monoclinic Ag₃Au₄Ga₂ (space group C2/m, monoclinic) | DFT-r2SCAN | ωp 7.05 eV | vF,rms 11.4 ×10⁵ m/s | product of electrical resistivity ρ and carrier mean free path λ 11.7 ×10⁻¹⁶ Ω m² | minimum plasma frequency 6.39 eV | Drude plasma energy (maximum over directions) 7.57 eV | ρ × λ (best axis) 9.90 ×10⁻¹⁶ Ω m²
tetragonal Y₄CSe₃ (space group I4/mmm, tetragonal) | DFT-r2SCAN | ωp 4.15 eV | vF,rms 6.40 ×10⁵ m/s | product of electrical resistivity ρ and carrier mean free path λ 19.4 ×10⁻¹⁶ Ω m² | minimum plasma frequency 3.48 eV | Drude plasma energy (maximum over directions) 4.45 eV | ρ × λ (best axis) 17.3 ×10⁻¹⁶ Ω m²